Simulation summary

Task: estimate the PBEsol+DMFT result for Ni2PtAg3Bi6 (#148).
Answer: electronic specific heat coefficient C_el/T 12.49 mJ/(mol K²)